Calculated properties

When CrTa2B6 (P6/mmm) is calculated with r²SCAN, the density is 10.10 g/cm³, the energy above competing phases is 35 meV/atom, the cohesive energy is 6.88 eV/atom and the states at Fermi level is 0.20 per eV per atom.
We ran r2SCAN+rVV10 on Bi3In4Sb (P-43m) and found that its density is 6.77 g/cm³, its energy above competing phases is 3 meV/atom, its cohesive energy is 2.70 eV/atom and its states at Fermi level is 0.009 per eV per atom.
When Ga2Ge (P4/mmm) is calculated with r²SCAN, the density is 6.14 g/cm³, the energy above competing phases is 206 meV/atom, the cohesive energy is 2.98 eV/atom and the states at Fermi level is 0.41 per eV per atom.
When amorphous cobalt-nickel-niobium (63 at.% Co, 23 at.% Ni and 14 at.% Nb) is calculated with r²SCAN (remark: a learned potential made the glass), the density is 8.93 g/cm³.
When Al2Zn2Ca (I4/mmm) is calculated with r²SCAN, the density is 3.93 g/cm³, the energy above competing phases is -37 meV/atom, the cohesive energy is 2.78 eV/atom and the states at Fermi level is 0.34 per eV per atom.
When GaZnAgTe3 (Cm) is calculated with r2SCAN+rVV10, the density is 5.87 g/cm³, the energy above competing phases is 17 meV/atom and the cohesive energy is 2.93 eV/atom.
We ran r2SCAN+rVV10 on PtRa2 (P-3m1) and found that its density is 7.53 g/cm³, its energy above competing phases is -41 meV/atom, its cohesive energy is 3.75 eV/atom and its states at Fermi level is 0.41 per eV per atom.
When La3Sb3N (C2/m) is calculated with r2SCAN+rVV10, the density is 6.49 g/cm³, the energy above competing phases is 43 meV/atom, the cohesive energy is 5.02 eV/atom and the states at Fermi level is 0.29 per eV per atom.
We ran r²SCAN on Ra3LaB3O9 (R-3) and found that its density is 6.46 g/cm³, its energy above competing phases is -17 meV/atom and its cohesive energy is 6.34 eV/atom.
When Co3YGe2 (P6/mmm) is calculated with r²SCAN, the density is 7.96 g/cm³, the energy above competing phases is 115 meV/atom, the cohesive energy is 4.69 eV/atom and the states at Fermi level is 0.39 per eV per atom.
When cadmium hydroxide chloride (Cd(OH)Cl) (P6_3mc) is calculated with r2SCAN+rVV10, the density is 4.65 g/cm³, the energy above competing phases is -36 meV/atom and the cohesive energy is 3.29 eV/atom.
When amorphous Al26.1Si14.1O44.9N15 is calculated with r2SCAN+rVV10 (remark: a learned potential made the glass), the density is 2.967 g/cm³, the Young's modulus is 155.705 GPa, the mean coordination of the cations is 4.264, the mean bond length is 1.778 Å and the formation energy is -2.596 eV/atom.
When amorphous Zr/Ti-doped Al2O3 (19 cation % Zr and 5 cation % Ti) is calculated with r2SCAN+rVV10 (remark: a learned potential made the glass), the density is 3.76 g/cm³.
We ran r2SCAN+U on cuprous dichromate (Cu2Cr2O7) (Fdd2) and found that its density is 4.25 g/cm³.
We ran r²SCAN on Pd3Ni2 (P4/mmm) and found that its density is 10.93 g/cm³, its energy above competing phases is 29 meV/atom, its cohesive energy is 4.31 eV/atom and its states at Fermi level is 1.08 per eV per atom.
We ran r²SCAN on GeSi7 (P-43m) and found that its density is 2.73 g/cm³, its energy above competing phases is 4 meV/atom and its cohesive energy is 4.57 eV/atom.